- Ti3OCl7 in Cm, no. 8: r2SCAN+U+rVV10 hole mass (along a) 8.3 m_e, hole mass (along b) 19 m_e
- C4H3KN2O2S in P2/c, no. 13: r2SCAN+rVV10 hole mass (along b) 2.1 m_e, hole mass (along c) 8.2 m_e
- LaTeF in P6_3/mmc, no. 194: r²SCAN hole mass (in the ab plane) 0.86 m_e, hole mass (along c) 1.1 m_e
- C7H5F2NO in P21: r2SCAN+rVV10 hole mass (along a) 1.4 m_e, hole mass (along b) 8.8 m_e, hole mass (normal to the ab plane) 22 m_e
- C20H18CdN8O10 in P-1: r2SCAN+rVV10 hole mass (at 2° from b) 4.6 m_e, hole mass (at 6° from the normal to the bc plane) 16 m_e, hole mass (at 11° from the normal to the ab plane) 48 m_e
- MnB2S4O16 in P2_1/c, no. 14: r2SCAN+U hole mass (along a) 43 m_e
- C26H26Cd2N4O10 in P-1, no. 2: r2SCAN+rVV10 hole mass (at 8° from b) 21 m_e
- claudetite (arsenic trioxide) in P2_1/c, no. 14: r2SCAN+rVV10 hole mass (normal to the ab plane) 2.2 m_e, hole mass (along b) 2.3 m_e, hole mass (along a) 3.1 m_e